Computed values

cabriite (Pd2CuSn) | WC (remark: doubtful: it includes the strain energy of another functional's geometry) | relative energy E_rel (reference: Pmma structure) 2.93 meV per atom